monoclinic SnHgCu₂Se₂S₂ in C2, XPS Cu 2p signal, reference: copper, in space group 225
functional: r²SCAN
binding energy EB (EF = 0): 932.12 eV
shift in binding energy: -0.58 eV
core-level binding energy shift due to initial-state effects: -1.22 eV
final-state contribution to the core-level shift: 0.64 eV